[r2SCAN] ZnPt₃Y₂Si₄ (P4̄m2): states at the Fermi level = 0.27 per eV per atom
[r2SCAN] CuSrP₂ (Cmcm): states at the Fermi level = 0.26 per eV per atom
[optB86b-vdW] Al₂CS (I4̄2d): net magnetic moment = 0.0 μB per atom
[r2SCAN] AlGaCu₂S₄ (I4̄): formation energy = -0.8 eV per atom
[r2SCAN] MgTeO₃ (Pnma): elastic constant (C11) = 184 GPa, elastic constant (C12) = 49.6 GPa, elastic constant (C13) = 51.5 GPa, elastic constant (C22) = 150 GPa, elastic constant (C23) = 67.9 GPa, elastic constant (C33) = 174 GPa
[r2SCAN] Pb₃BiP₃O₁₂ (Cc): volume = 15 Å³ per atom
[r2SCAN] Ni₅Sr₂Ge₄ (C2/m): interband ε2 (3 eV) = 8.1, interband ε2 (5 eV) = 6.5
[HSEsol] SrHg3Ti4O12 (R3): volume = 11 Å³ per atom
[r²SCAN+rVV10] C₅H₄CoNO₃P (P2₁/c): shear modulus = 11.1 GPa, Young's modulus = 28.9 GPa, Poisson ratio = 0.31, density = 2.28 g/cm³, hydrostatic bulk modulus = 23.6 GPa, universal anisotropy index = 2.4
[r²SCAN+U] Fe₂Cu₂La₂Ba₂O₁₁ (P4mm): resistivity times mean free path along worst axis = 731 ×10⁻¹⁶ Ω m², spin polarisation of current = 100 %
[HSE06] InAgTi, (11-20) film, approximately 9 Å thick, with Mg on the outermost Ag sites: density of states within about 0.2 eV of the Fermi level = 0.300 states/eV per atom, spin polarisation near the Fermi level = -1.82 %, largest spin moment on one atom = 1.498 μB
[r2SCAN] Zn2O(SO4) (C2/m): electrons per atom (filled shells, Zn 3d) = 9.9, band centre from the valence band top (filled shells, Zn 3d) = -4.24 eV, electrons per atom (filled shells, S 3p) = 1.2, band centre from the valence band top (filled shells, S 3p) = -6.72 eV, electrons per atom (filled shells, O 2p) = 5.1, band centre from the valence band top (filled shells, O 2p) = -3.29 eV